Ba₂IrPtGe (P4/nmm), neutral missing Ir atom, periodic cell with 30 atoms by r2SCAN → density of states N(E) averaged over approximately EF ± 0.4 eV 0.413 states/eV per atom
Ir₁₆SiO₃₁ (R3) by r2SCAN → density of states N(E) averaged over approximately EF ± 0.4 eV 0.584 states/eV per atom
Ba₄AgZn₃ (Pmm2), neutral missing Ba atom (next to 7 Zn), periodic cell with 32 atoms by PBEsol (remark: doubtful: it relaxed to a cell whose proportions differ from the given one's by over 8%) → density of states N(E) averaged over approximately EF ± 0.4 eV 0.915 states/eV per atom
CaCoRuSiGe (P4mm), 2 + 2 superlattice by PBEsol → density of states N(E) averaged over approximately EF ± 0.4 eV 0.655 states/eV per atom
Rh₃NiGa₂ (P4/mmm), Ge at the Ga position, sublattice concentration 1/8 by HSE06 → density of states N(E) averaged over approximately EF ± 0.4 eV 0.250 states/eV per atom, spin polarisation near the Fermi level -24.82 %, total spin moment per cell 6.484 μ_B, largest on-site spin moment 1.341 μ_B
Ba2CuAgGe6 (Amm2) by SOGGA11 → density of states N(E) averaged over approximately EF ± 0.4 eV 0.284 states/eV per atom
InSb2Te4, neutral Te-on-In antisite in a sheet, 28-atom cell by HSE06 → density of states N(E) averaged over approximately EF ± 0.4 eV 0.275 states/eV per atom
β-Ta₂N by r2SCAN → density of states N(E) averaged over approximately EF ± 0.4 eV 0.353 states/eV per atom
HfRhP (Pnma) by r2SCAN → density of states N(E) averaged over approximately EF ± 0.4 eV 0.190 states/eV per atom
RhSn₂ (Cmce) by LDA → density of states N(E) averaged over approximately EF ± 0.4 eV 0.389 states/eV per atom
Ag₅Cu₃ (P4/mmm) by LDA → density of states N(E) averaged over approximately EF ± 0.4 eV 0.292 states/eV per atom
Zr₂PtPdAl₂ (P6̄m2) by HSE06 → density of states N(E) averaged over approximately EF ± 0.4 eV 0.501 states/eV per atom
AgGeSiP3 (P1) by AM05 → density of states N(E) averaged over approximately EF ± 0.4 eV 0.143 states/eV per atom
LaRuIn (P31m), neutral Ru vacancy (next to 3 In and 6 La), 27-atom cell by r²SCAN+SOC → density of states N(E) averaged over approximately EF ± 0.4 eV 0.754 states/eV per atom
W₅Se₈Te₂ (P3m1), cell parameters taken from Pt₅Se₈Te₂ by rev-vdW-DF2 → density of states N(E) averaged over approximately EF ± 0.4 eV 0.974 states/eV per atom
Mg₂MoWSe₈ (P2) by BLYP → density of states N(E) averaged over approximately EF ± 0.4 eV 0.371 states/eV per atom